DFT results

According to r2SCAN+rVV10 with HSE06 band edges, a Sb-on-Te substitution in InSiTe (space group R-3m, no. 166) has a (0/-) acceptor level above the valence band of 0.03 eV and a (0/-) acceptor level below the conduction band of 0.87 eV.

According to DD-RSH-CAM, an In-on-Cd substitution in Ag2CdSnSe3S (space group Cm, no. 8) has a (+/0) donor level above the valence band of 1.10 eV and a (+/0) donor level below the conduction band of 0.01 eV.

According to HSE, a Be vacancy defect in ZnBe2S3 (space group Fdd2, no. 43) (8a site at (0, 0, 0.5)) has a (0/2-) transition level above the valence band of 1.18 eV and a (0/2-) transition level below the conduction band of 2.93 eV.

According to HSE, an I-on-Te substitution in InGa2Te3 (space group C2/m, no. 12) (4i site at (0.47, 0, 0.68)) has a (+/-) transition level above the valence band of 1.20 eV and a (+/-) transition level below the conduction band of 0.42 eV.

According to r2SCAN with HSE06 band edges, a C-on-O substitution in BaWO4-II (Wyckoff 4e, x = 0.22, y = 0.73, z = 0.55) (remark: further charges may be stable) has a (0/2-) transition level above the valence band of 3.53 eV and a (0/2-) transition level below the conduction band of 1.61 eV.

At the r2SCAN+rVV10 with HSE06 band edges level, H in an interstitial position in MgGa2SnAs4 (space group I-42m, no. 121) shows a (+/-) transition level above the valence band of 0.86 eV and a (+/-) transition level below the conduction band of 0.30 eV.

According to HSE, As vacancy in monoclinic SiAs (space group C2/m) (site 4i at 0.35 0 0.95) (remark: further charges may be stable) has a (+/0) donor level above the valence band of 0.17 eV, a (+/0) donor level below the conduction band of 1.35 eV, a (0/-) acceptor level above the valence band of 0.56 eV and a (0/-) acceptor level below the conduction band of 0.96 eV.

According to HSE, an O-on-N substitution paired with a N vacancy defect in AlN has a (2+/+) double donor level above the valence band of 3.48 eV, a (2+/+) double donor level below the conduction band of 2.11 eV, a (+/0) donor level above the valence band of 3.91 eV, a (+/0) donor level below the conduction band of 1.69 eV, a (0/-) acceptor level above the valence band of 4.69 eV and a (0/-) acceptor level below the conduction band of 0.91 eV.

At the HSE level, C on O's site in Ba2P2TeO9 (space group P-1) (site 2i at 0.47 0.7 0.81) shows a (+/0) donor level above the valence band of 2.76 eV, a (+/0) donor level below the conduction band of 2.40 eV, a (0/-) acceptor level above the valence band of 2.90 eV, a (0/-) acceptor level below the conduction band of 2.26 eV, a (-/2-) double acceptor level above the valence band of 3.23 eV and a (-/2-) double acceptor level below the conduction band of 1.93 eV.

At the r²SCAN level, a F-on-O substitution paired with a S-on-O substitution in beta-Ga2O3 (space group C2/m, no. 12) (remark: the host may rearrange around F_O–S_O(+5); F_O–S_O(+5) may not be converged) shows a (5+/3+) transition level above the valence band of -0.01 eV.

At the HSE level, a Cl-on-O substitution in barium tetragermanate-type BaSi4O9 (space group P321, no. 150) (6g (0.11, 0.79, 0.33)) (remark: further charges may be stable) shows a (+/-) transition level above the valence band of 5.30 eV and a (+/-) transition level below the conduction band of 1.15 eV.

According to r2SCAN with HSE06 band edges, an O vacancy defect in SrCu2O4 (space group I4_1/a, no. 88) (remark: further charges may be stable) has a (2+/+) double donor level above the valence band of 0.70 eV, a (2+/+) double donor level below the conduction band of 1.61 eV, a (+/0) donor level above the valence band of 1.56 eV and a (+/0) donor level below the conduction band of 0.75 eV.

At the HSE level, a native S interstitial in CuAu-ordered CuAlS2 shows a (0/2-) transition level above the valence band of 1.95 eV and a (0/2-) transition level below the conduction band of 0.81 eV.

At the HSE level, a P-on-Si substitution paired with a P-on-Si substitution in sinoite (Si2N2O) shows a (2+/0) transition level above the valence band of 3.31 eV, a (2+/0) transition level below the conduction band of 3.29 eV, a (0/2-) transition level above the valence band of 5.49 eV and a (0/2-) transition level below the conduction band of 1.12 eV.

According to DD-RSH-CAM, antisite Mo on the Nd sublattice in beta-RbNdMo2O8 (remark: 4f levels left out) has a (0/-) acceptor level above the valence band of 6.89 eV and a (0/-) acceptor level below the conduction band of 0.26 eV.

At the HSE level, Cu in an interstitial position in amorphous tellurium-oxygen (33.3 at.% Te and 66.7 at.% O) (mean of the individual site values) (remark: this method failed its lab check; a learned potential made the glass; the carrier often lies away from the defect) shows a (3+/2+) triple donor level above the valence band of 0.87 eV, a (3+/2+) triple donor level below the conduction band of 3.05 eV, a (3+/+) transition level above the valence band of 1.25 eV and a (3+/+) transition level below the conduction band of 2.67 eV.

According to r2SCAN+rVV10 with HSE06 band edges, Ag vacancy in AgIn2SbTe2 (space group Cmc21) has a (0/-) acceptor level above the valence band of 0.07 eV and a (0/-) acceptor level below the conduction band of 0.40 eV.

According to HSE, a F-on-Se substitution in AsSe2 (space group C2, no. 5) (4c position, (x, y, z) = (0.17, 0.79, 0.85)) has a (+/0) donor level above the valence band of 1.17 eV, a (+/0) donor level below the conduction band of 0.59 eV, a (0/-) acceptor level above the valence band of 1.18 eV and a (0/-) acceptor level below the conduction band of 0.58 eV.

At the HSE level, antisite Si on the N sublattice in BaSi7N10 (space group Pc, no. 7) (2a site at (0.22, 0.16, 0.34)) (remark: further charges may be stable) shows a (3+/2+) triple donor level above the valence band of 0.53 eV, a (3+/2+) triple donor level below the conduction band of 4.74 eV, a (2+/+) double donor level above the valence band of 1.15 eV, a (2+/+) double donor level below the conduction band of 4.13 eV, a (+/0) donor level above the valence band of 2.07 eV and a (+/0) donor level below the conduction band of 3.21 eV.

At the HSE level, antisite Ba on the Cu sublattice in α-BaCu2Se2 (4c position, (x, y, z) = (0.06, 0.25, 0.89)) (remark: further charges may be stable) shows a (+/0) donor level above the valence band of 1.68 eV and a (+/0) donor level below the conduction band of 0.01 eV.

According to HSE, H in an interstitial position in Sr2SnS4 (space group Ama2, no. 40) has a (+/-) transition level above the valence band of 2.52 eV and a (+/-) transition level below the conduction band of 1.09 eV.

According to r2SCAN with HSE06 band edges, a N-on-O substitution in Ti3Sn7O20 (space group Cmmm, no. 65) (Wyckoff site 4h, x = 0.19, y = 0, z = 0.5) has a (0/-) acceptor level above the valence band of 1.99 eV and a (0/-) acceptor level below the conduction band of 1.72 eV.

At the HSE level, a Zr-on-Sc substitution in monoclinic Sc2O3 (4i site at (0.14, 0, 0.49)) (remark: further charges may be stable) shows a (+/0) donor level above the valence band of 4.81 eV and a (+/0) donor level below the conduction band of 0.42 eV.

At the PBE0 level, an O-on-F substitution paired with a native F interstitial in CaF2 (space group Fm-3m, no. 225) (remark: O_F–F_i(+2) has rearranged away from the named sites; O_F–F_i(+1) has rearranged away from the named sites) shows a (2+/+) double donor level above the valence band of 1.01 eV.

At the HSE level, a Sn-on-Hf substitution paired with Li in an interstitial position in m-HfO2 shows a (+/-) transition level above the valence band of 4.28 eV and a (+/-) transition level below the conduction band of 1.41 eV.

At the r2SCAN with HSE06 band edges level, an Al vacancy defect in chalcopyrite CuAlSe2 (space group I-42d, no. 122) (remark: further charges may be stable) shows a (2-/3-) triple acceptor level above the valence band of 1.77 eV and a (2-/3-) triple acceptor level below the conduction band of 0.50 eV.

According to HSE, a S-on-O substitution in post-aragonite BaCO3 (Wyckoff 4e, x = 0.25, y = 0.55, z = 0.63) has a (+/0) donor level above the valence band of 0.66 eV and a (+/0) donor level below the conduction band of 5.81 eV.

At the HSE level, a Ga-on-Al substitution paired with a Zn-on-Al substitution in α-Al2O3 shows a (+/0) donor level above the valence band of 0.60 eV, a (+/0) donor level below the conduction band of 7.51 eV, a (0/-) acceptor level above the valence band of 1.02 eV and a (0/-) acceptor level below the conduction band of 7.09 eV.

According to HSE, a N-on-Te substitution in ordered Mg0.125Cd0.875Te (space group F-43m, no. 216) (Wyckoff 16e, x = 0.12, y = 0.12, z = 0.12) has a (0/-) acceptor level above the valence band of 0.09 eV and a (0/-) acceptor level below the conduction band of 1.67 eV.

At the HSE level, a Si-on-Ga substitution in ordered Ga0.75Al0.25N (space group P-43m, no. 215) shows a (+/0) donor level above the valence band of 3.59 eV and a (+/0) donor level below the conduction band of 0.04 eV.

At the r2SCAN with HSE06 band edges level, a N-on-O substitution in cuspidine (Ca4Si2O7F2) (Wyckoff 4e, x = 0.44, y = 0.23, z = 0.62) (remark: further charges may be stable) shows a (0/-) acceptor level above the valence band of 2.57 eV and a (0/-) acceptor level below the conduction band of 3.88 eV.

At the r²SCAN level, a N-on-O substitution paired with a N-on-O substitution in rutile GeO2 (space group P4_2/mnm, no. 136) shows a (3+/2+) triple donor level above the valence band of 0.14 eV, a (2+/0) transition level above the valence band of 0.37 eV, a (0/-) acceptor level above the valence band of 1.28 eV and a (-/2-) double acceptor level above the valence band of 1.75 eV.